Calculated properties

1. intermetallic Mg₄Rh₃Cu (space group I4/mmm): DFT-r2SCAN reflectance (450 nm) 53 %, reflectance (550 nm) 62 %, reflectance (633 nm) 65 %, reflectance (650 nm) 65 %
2. BaNi5Sb2 (space group Immm): DFT-r2SCAN reflectance (450 nm) 42 %, reflectance (550 nm) 47 %, reflectance (633 nm) 56 %, reflectance (650 nm) 57 %
3. BaCaPdAu (space group R3m): DFT-r2SCAN reflectance (450 nm) 49 %, reflectance (550 nm) 49 %, reflectance (633 nm) 56 %, reflectance (650 nm) 56 %
4. intermetallic ZrCu₆Ga₆ (space group Immm): DFT-r2SCAN reflectance (450 nm) 56 %, reflectance (550 nm) 54 %, reflectance (633 nm) 56 %, reflectance (650 nm) 57 %
5. lanthanum rhodium zinc boride (La₂Rh₅ZnB₂) (space group P4/mbm): DFT-r2SCAN reflectance (450 nm) 44 %, reflectance (550 nm) 46 %, reflectance (633 nm) 50 %, reflectance (650 nm) 50 %
6. Mn5Ir (space group Cmmm): DFT-r2SCAN reflectance (450 nm) 54 %, reflectance (550 nm) 55 %, reflectance (633 nm) 55 %, reflectance (650 nm) 55 %
7. Sr6In2N (space group Fm-3m): DFT-r2SCAN reflectance (450 nm) 39 %, reflectance (550 nm) 41 %, reflectance (633 nm) 48 %, reflectance (650 nm) 49 %
8. Y2ScIn2 (space group P4/mbm): DFT-r2SCAN reflectance (450 nm) 38 %, reflectance (550 nm) 40 %, reflectance (633 nm) 49 %, reflectance (650 nm) 52 %
9. intermetallic AgAuZnAl (space group F4̄3m): DFT-r2SCAN reflectance (450 nm) 66 %, reflectance (550 nm) 66 %, reflectance (633 nm) 66 %, reflectance (650 nm) 66 %
10. Ca2NiGa3 (space group Cm): DFT-r2SCAN reflectance (450 nm) 54 %, reflectance (550 nm) 57 %, reflectance (633 nm) 55 %, reflectance (650 nm) 55 %
11. Nb5Si3 (space group I4/mcm): DFT-r2SCAN reflectance (450 nm) 51 %, reflectance (550 nm) 53 %, reflectance (633 nm) 57 %, reflectance (650 nm) 57 %
12. nickel telluride (Ni₃Te₂) (space group R32): DFT-r2SCAN reflectance (450 nm) 50 %, reflectance (550 nm) 59 %, reflectance (633 nm) 59 %, reflectance (650 nm) 61 %
13. intermetallic NbCoRhIn (space group F4̄3m): DFT-r2SCAN reflectance (450 nm) 55 %, reflectance (550 nm) 58 %, reflectance (633 nm) 56 %, reflectance (650 nm) 55 %
14. scandium manganese boride (Sc₂Mn₅B₄) (space group Fmmm): DFT-r2SCAN reflectance (450 nm) 47 %, reflectance (550 nm) 49 %, reflectance (633 nm) 53 %, reflectance (650 nm) 53 %
15. vanadium palladium boride (VPdB) (space group Cmcm): DFT-r2SCAN reflectance (450 nm) 57 %, reflectance (550 nm) 62 %, reflectance (633 nm) 63 %, reflectance (650 nm) 63 %
16. Ca5Bi3O12 (space group P-62m): DFT-r2SCAN reflectance (450 nm) 18 %, reflectance (550 nm) 13 %, reflectance (633 nm) 11 %, reflectance (650 nm) 10 %